SrMg2Pb2 [I4/mmm] was studied in r2SCAN, where its unit-cell volume (10 atoms) equals 306.0 Å³.

Within HSE06, ScSb [P6_3/mmc] is found to have a unit-cell volume (Z = 2) of 103.4 Å³ and a volume per atom of 25.85 Å³.

RbBa2Pt8 [Cm] was studied in r2SCAN, where its unit-cell volume (Z = 6) equals 1350 Å³.

ordered Hg0.25Mg0.75S0.5Se0.5 [P3m1] was studied in PBEsol, where its unit-cell volume (8 atoms) equals 200.2 Å³.

Within PET-MAD-S 1.6 (machine-learned potential), SrGeCl [R-3m] is found to have a unit-cell volume (hexagonal axes, 18 atoms) of 510.4 Å³ and a volume per atom of 28.36 Å³.

Within HSE06+D3, SnPtO4 [C2/m] is found to have a unit-cell volume (12 atoms) of 148.0 Å³.

Within PBE+D3(BJ), Ca3AsSb [Pm-3m] is found to have a unit-cell volume of 158.5 Å³ and a number of formula units Z of 1.

NbN [I41md] was studied in MACE-MPA-0+D3(BJ) (machine-learned potential), where its unit-cell volume equals 86.30 Å³ and its number of atoms in the cell equals 8.

Within r2SCAN+rVV10, SnMo3SiN5 [P-62m] is found to have a unit-cell volume of 228.0 Å³ and a number of formula units Z of 2.

Li7Tl [Fm-3m] was studied in r2SCAN, where its unit-cell volume equals 616.6 Å³ and its number of atoms in the cell equals 32.

CaPbTi2O6 [Pmm2] was studied in PBE, where its unit-cell volume equals 135.7 Å³ and its number of formula units Z equals 1.

Within PBEsol, HfAu2Al [Fm-3m] is found to have a unit-cell volume of 279.9 Å³ and a number of atoms in the cell of 16.

Within r2SCAN, NbW [Cmmm] is found to have a unit-cell volume of 67.04 Å³, a number of atoms in the cell of 4 and a volume per atom of 16.76 Å³.

Within PBE+D3(BJ), HfPtS4 [P2/m] is found to have a unit-cell volume (6 atoms) of 118.4 Å³.

MnSn4 [I4/mmm] was studied in r2SCAN+rVV10, where its unit-cell volume equals 250.5 Å³, its number of atoms in the cell equals 10 and its volume per atom equals 25.05 Å³.

zircon (ZrSiO4) was studied in r2SCAN, where its unit-cell volume equals 261.6 Å³ and its number of atoms in the cell equals 24.

SnCl2 [P21/m] was studied in r2SCAN, where its unit-cell volume equals 183.0 Å³ and its number of atoms in the cell equals 6.

GaAl2P2As [Imm2] was studied in PBEsol, where its unit-cell volume equals 253.9 Å³ and its number of formula units Z equals 2.

Ca2Mg5Si3 [P4mm] was studied in PET-MAD-S 1.6 (machine-learned potential), where its unit-cell volume (10 atoms) equals 226.7 Å³ and its volume per atom equals 22.67 Å³.

Within r2SCAN, NaLaTi2O6 [R3] is found to have a unit-cell volume (hexagonal axes, 30 atoms) of 346.8 Å³.

ordered Hf0.25Zr0.75H2 [I4/mmm] was studied in r2SCAN, where its unit-cell volume (24 atoms) equals 215.9 Å³.

Within r2SCAN, ScPtBe [Cmcm] is found to have a unit-cell volume of 185.0 Å³, a number of formula units Z of 4 and a volume per atom of 15.42 Å³.

Within PBEsol, YIn2N3 [Immm] is found to have a unit-cell volume of 157.2 Å³ and a number of formula units Z of 2.

Within MS1, CaSn2O5 [C2/c] is found to have a unit-cell volume (Z = 4) of 459.7 Å³ and a volume per atom of 14.37 Å³.

ordered Cs0.5Rb0.5Cu2As [Pmm2] was studied in PBEsol, where its unit-cell volume equals 187.3 Å³, its number of atoms in the cell equals 8 and its volume per atom equals 23.41 Å³.

Within PBE+D3, Cs2MgSn3Se8 [P2_12_12_1] is found to have a unit-cell volume (Z = 4) of 1842 Å³.

KRbAu2 [Fm-3m] was studied in MACE-MPA-0 (machine-learned potential), where its unit-cell volume equals 553.0 Å³ and its number of formula units Z equals 4.

BN [F-43m] was studied in HSE06, where its unit-cell volume (8 atoms) equals 46.57 Å³ and its volume per atom equals 5.821 Å³.

Pt2SeO5 [P-1] was studied in r2SCAN+rVV10, where its unit-cell volume equals 655.2 Å³ and its number of formula units Z equals 6.

Within GFN1-xTB (tight binding), Ga5NP3As [Cm] is found to have a unit-cell volume (20 atoms) of 413.4 Å³ and a volume per atom of 20.67 Å³.

Cu2Pt2O3 [I4_1/amd] was studied in r2SCAN+U, where its unit-cell volume equals 378.0 Å³, its number of atoms in the cell equals 28 and its volume per atom equals 13.50 Å³.

Within r2SCAN, Hf3Cu2Ag [P4/nmm] is found to have a unit-cell volume of 211.8 Å³, a number of formula units Z of 2 and a volume per atom of 17.65 Å³.